formula	space group	method	magnetization M [μ_B/atom]
LiLaAl2	Fm-3m, no. 225	r2SCAN	0.00
LuN	Fm-3m	r2SCAN	0.00
Y3IrBr3	P2_1/m, no. 11	r²SCAN+rVV10	0.00
BaInGe5	Cmc2_1, no. 36	r²SCAN+rVV10	0.00